Computed values

Q: What does r2SCAN+U give for brownmillerite Ca2Co2O5 [Pbcm, No. 57]?
A: The ΔEf is -2.12 eV/atom.

Task: estimate the r2SCAN+rVV10 result for Pm-3m MgPd(110) grown on Pa-3 PtP2(110) (remark: this method failed a lab check: work of separation).
Answer: work of separation 2.59 J m⁻²

Task: estimate the r2SCAN result for As3SiZr2 [P-4m2, No. 115].
Answer: bare plasma frequency ωpl 3.72 eV, Fermi-surface rms average of vF 6.11 ×10⁵ m/s, ρ0 × λ 23.5 ×10⁻¹⁶ Ω m², smallest intraband plasma frequency 1.66 eV, maximum plasma frequency 4.40 eV and figure of merit ρλ along the optimal transport axis 17.2 ×10⁻¹⁶ Ω m²

Task: estimate the r2SCAN result for PdS12Ti6 [C2/m, No. 12].
Answer: bare Drude plasma energy 1.48 eV, lowest bare plasma energy over all polarisations 1.16 eV, energy of the lowest plasmon mode 20.71 eV, absorptance averaged over the solar spectrum in the opaque limit 61 %, light transmittance τv of a 10 nm layer 36 % and hyperbolic bandwidth 0.00 eV

Q: What does r2SCAN give for Al2Ir3Mo [P4/mmm, No. 123]?
A: The stiffness coefficient c11 is 528 GPa, the stiffness coefficient c12 is 132 GPa, the stiffness coefficient c13 is 192 GPa, the stiffness coefficient c33 is 425 GPa, the stiffness coefficient c44 is 187 GPa and the stiffness coefficient c66 is 147 GPa.

Task: estimate the isotropic Eliashberg theory in r2SCAN result for LaScSi3 [Cmcm, No. 63].
Answer: isotropic Eliashberg Tc 0.2 K

Task: estimate the r2SCAN + spin-orbit coupling result for free carriers (electrons) in Ag2CaSiTe4 [I-42m, No. 121].
Answer: Seebeck coefficient at 300 K and a carrier concentration of 1e+18 cm⁻³ -509 μV/K, Seebeck coefficient at 300 K and a carrier concentration of 1e+19 cm⁻³ -314 μV/K, Seebeck coefficient at 300 K and a carrier concentration of 1e+20 cm⁻³ -137 μV/K and Seebeck coefficient at 300 K and a carrier concentration of 1e+21 cm⁻³ -55 μV/K

Q: What does r2SCAN give for Ag3Ta5 [Cmm2, No. 35]?
A: The ΔEf is 0.18 eV/atom.

Task: estimate the r2SCAN+rVV10 result for K2Sc2SnSe6 [C2/m].
Answer: electron effective mass m* 0.66 m_e

Task: estimate the r2SCAN result for AgOSeY [P4/nmm, No. 129] (remark: doubtful).
Answer: directionally averaged hole effective mass (harmonic mean) 0.509 m_e

Q: What does r2SCAN+rVV10 give for MnP4Sr4 [P42/nmc, No. 137]?
A: The logarithmic volume derivative of the magnetic moment is 0.67 and the bulk modulus B is 51.2 GPa.

Q: What does r2SCAN give for Ga3NiZr2 [Cm, No. 8]?
A: The ΔEf is -0.65 eV/atom.

Task: estimate the r2SCAN result for Mn2Ru [Cmcm].
Answer: position of the reflectivity dip 420 nm and reflectance at the dip 55 %

Q: What does HSE06 + spin-orbit coupling give for electrons in Sr3Si2P4 [C2/c]?
A: The Seebeck coefficient at 300 K and a carrier concentration of 1e+20 cm⁻³ is -87 μV/K and the Seebeck coefficient at 300 K and a carrier concentration of 1e+21 cm⁻³ is -36 μV/K.

Task: estimate the r2SCAN result for Ca3Li2N6 [Pmma, No. 51].
Answer: Ca 3d contribution to N(EF) in states per eV per Ca atom 0.22 and N 2p contribution to N(EF) in states per eV per N atom 0.29

Task: estimate the r2SCAN+rVV10 shifted to the HSE06 gap result for SrAg2ZrCl8 [P-1].
Answer: direct absorption onset at α = 1 μm⁻¹ 3.47 eV, computed E_onset − Eg 0.14 eV, direct absorption onset at α = 10 μm⁻¹ 4.22 eV, direct absorption coefficient at 589 nm 0.00 per μm and limiting efficiency of a 0.5-micrometre-thick solar cell based on the direct absorption spectrum 1.3 %

Task: estimate the r2SCAN+D3(BJ)-ATM result for Cu3NbSe3Te [R3m, No. 160].
Answer: volume per atom 23.1 Å3/atom

Q: What does BEEF-vdW give for N3NbTaV [P-6, No. 174]?
A: The volume per atom is 10.8 Å3/atom.

Q: What does HSE06 give for FSTb [P4/nmm, No. 129]?
A: The clamped-ion dielectric permittivity ε(∞) is 5.15, the refractive index is 2.27, the linear birefringence is 0.278, the reflectance in the transparent region below the gap is 0.151 and the electronic contribution to the polarizability is 6.78 Å³ per formula unit.

Task: estimate the r2SCAN result for IrOTi3 [Cmcm, No. 63].
Answer: Ti 3d contribution to N(EF) in states per eV per Ti atom 0.89, Ir 5d contribution to N(EF) in states per eV per Ir atom 0.35 and O 2p contribution to N(EF) in states per eV per O atom 0.055

Task: estimate the HSE06 result for Cl as an interstitial at the interface of SiO2 on Si(110), graded model (1.59×10¹⁴ per cm²) (remark: energies inside the insulator are largely the cost of charging the slab; a lone dopant may differ; an idealized interface; this method failed its lab check).
Answer: ΔE (interstitial in Si bulk minus main interface site) 2.73 eV and energy at an interstitial site in the interface with respect to the main interfacial site 0.00 eV

Q: What does r2SCAN + spin-orbit coupling give for BaLaMnSe3 [Cmcm, No. 63]?
A: The m_orb(La) for M ∥ b is -0.010 μ_B.

Task: estimate the HSE06 result for interstitial N in In2AlN3 [Cmc21].
Answer: (2+/+) CTL above the VBM 0.46 eV, (2+/+) CTL below the CBM 1.60 eV, (+/0) CTL above the VBM 1.96 eV and (+/0) CTL below the CBM 0.10 eV

Task: estimate the HSE06 result for Cs2H6Pt [Fm-3m, No. 225].
Answer: clamped-ion dielectric permittivity ε(∞) 2.61, refractive index 1.62, linear birefringence 0.000, reflectance in the transparent region below the gap 0.056 and electronic contribution to the polarizability 15.1 Å³ per formula unit